Simulation summary

Compound, Symmetry, Method, Result
Hf2S2SeTe, P3m1, DFT-LDA, volume of the conventional unit cell 138.3 Å³; number of atoms in the cell 6
Zr4MoN5, R-3m, PET-OMat-S (machine-learned potential), "volume of the conventional unit cell (hexagonal axes, Z = 3) 351.0 Å³; volume per atom 11.70 Å³"